1. WTi2Ge2 (P4/mbm, no. 127): r2SCAN volume of the unit cell 154.8 Å³, number of formula units Z 2, volume per atom 15.48 Å³
2. MnAg2GeTe4 (Pmn21, no. 31): r²SCAN+rVV10 volume of the unit cell 491.2 Å³, number of formula units Z 2
3. argutite (germanium dioxide): LDA unit cell volume (6 atoms) 55.41 Å³
4. InZr2Sb3 (P-4m2, no. 115): r2SCAN unit cell volume (Z = 1) 144.1 Å³, volume per atom 24.01 Å³
5. YCa2Si4 (P-4m2, no. 115): r2SCAN volume of the conventional unit cell (7 atoms) 149.9 Å³
6. Pd3Zr (Pm-3m, no. 221): optB86b-vdW cell volume V 63.77 Å³, number of atoms in the cell 4
7. NiMoTi2 (P4/mmm, no. 123): r²SCAN+rVV10 cell volume V (4 atoms) 57.79 Å³
8. ZrLiCsF6 (P312, no. 149): LDA cell volume V (9 atoms) 153.3 Å³